DFT results

With r²SCAN+rVV10, we obtain for SrLaAgSe3 in Cmcm, No. 63 a nearest-neighbour bond length d(Ag–Se) of 2.62 Å, a nearest-neighbour bond length d(La–Se) of 3.02 Å and a nearest-neighbour bond length d(Sr–Se) of 3.10 Å.

With DFT (r2SCAN), we obtain for SrCuScSe3 in Cmcm, No. 63 a C11 of 127 GPa, a C12 of 36.5 GPa, a C13 of 25.9 GPa, a C22 of 88.8 GPa, a C23 of 31.2 GPa and a C33 of 110 GPa.

Calculations on ZrPb2CGe2 in I-4m2, No. 119 with DFT (r2SCAN) yield a lowest optical phonon frequency at Γ (imaginary shown as negative) of -57.15 1/cm.

With DFT (r2SCAN), we obtain for a F_i center in glassy Nb2O5 (site-averaged, E_F at the VBM, chemical potential referenced to molecular F2) (remark: the same calculation in HSE06 failed its lab check; a learned potential made the glass) a formation energy of the defect with charge 0 of -1.05 eV and a formation energy of the defect with charge -1 of -0.84 eV.

With DFT (r2SCAN), we obtain for La3FeAg in C2/m a C44 of 14.8 GPa, a C55 of 13.3 GPa, a C66 of 16.2 GPa, a C15 of 2.5 GPa, a C25 of 1.4 GPa and a C35 of 2.7 GPa.

With HISS, we obtain for Ga5B3N7As in P3m1 a calculated energy band gap of 0.00 eV.

With HSE06+D3, we obtain for an atomically thin sheet of Al2S2Se in C2/m, No. 12 (4-layer) a cleaving energy of 0.22 J/m².

Calculations on Ho2Mo3Si4 in P21/c with DFT (r2SCAN) yield an avg. Bader vol. (Ho) of 14.9 Å^3, an avg. Bader vol. (Mo) of 16.6 Å^3 and an avg. Bader vol. (Si) of 17.4 Å^3.

With r²SCAN+rVV10 shifted to the HSE06 gap, we obtain for KNbOI4 in C2, No. 5 a refractive index n_b at 589 nm of 2.31, an index of refraction at 5° to the a-axis for a wavelength of 589 nm of 3.20 and a 589 nm index of refraction with vibration direction nearly normal to (001) of 3.49.

Calculations on Ba2Ag2SeSF2 in P4mm with DFT (r2SCAN) (remark: signs depend on the cell's orientation) yield a second-harmonic generation coefficient d31 of 1.26 pm/V and a second-harmonic generation coefficient d33 of 0.42 pm/V.

Calculations on YAg3Zn2 in P63/mmc with DFT (r2SCAN) yield a nearest-neighbour bond length d(Ag–Zn) of 2.62 Å, a nearest-neighbour spacing d(Ag–Ag) of 2.91 Å and a nearest-neighbour bond length d(Y–Zn) of 3.10 Å.

With PBEsol+DMFT, we obtain for the (110) surface of Mg13Mn in C2/m (14.2 Å film) (remark: not the ground state) a largest lasting magnetic moment of any d shell in the paramagnetic regime of 3.100 Bohr magnetons and a largest unscreened (instantaneous) d-shell local moment of 3.273 Bohr magnetons.

Calculations on Y2RhPt in Amm2 with DFT (r2SCAN) yield a mean atomic volume of 21.6 A^3/atom.

With DFT (r2SCAN), we obtain for EuMgCdTl in F-43m, No. 216 a D(E_F) of 0.40 per eV per atom.

With r²SCAN+U, we obtain for Mn5(AsO4)3Cl in P6_3/m, No. 176 a V_zz at the As nucleus of -3.16 ×10²¹ V/m², an asymmetry parameter of the electric field gradient at As of 0.73, an As NQCC (absolute value) of 23.8 MHz, a position of the highest-frequency peak in the arsenic NQR spectrum of 12.9 MHz, a V_zz at the Cl nucleus of -12.7 ×10²¹ V/m² and an asymmetry parameter of the electric field gradient at Cl of 0.00.

With DFT (r2SCAN), we obtain for Ag8GaAl2 in C2/m, No. 12 a C_abs/V of a small sphere in water (400–700 nm) of 19 μm²/μm³ and a C_abs/V of a small sphere in water (700–1350 nm) of 2.3 μm²/μm³.